Mo3Cu [Pm-3n]; PBEsol; unit cell volume (Z = 2) 115.0 Å³; volume per atom 14.37 Å³